Calculated properties

ordered CuIn0.5Al0.5SeS (C2) by r2SCAN meta-GGA → energy spacing of the two uppermost valence bands 0.00 eV
Rb2AsCl3F2 (P-1) by r2SCAN+rVV10 → energy spacing of the two uppermost valence bands 0.19 eV
RhScBa3O6 (R-3c) by r2SCAN meta-GGA → energy spacing of the two uppermost valence bands 0.03 eV
In7Se10 (R32) by r2SCAN+rVV10 → energy spacing of the two uppermost valence bands 0.05 eV